Calculated properties

| Formula | Symmetry | System | Functional | Surface semilocal electron affinity [eV] | Surface semilocal ionisation energy [eV] |
|---|---|---|---|---|---|
| YInF6 | Pmn21 | (100) surface | r2SCAN+rVV10 | 4.25 | 9.90 |